First-principles data

r2SCAN run on potassium gold copper telluride (K2AuCuTe2) [C2/m] finished: average distance from the Te site to its 2 nearest neighbors = 2.545 angstrom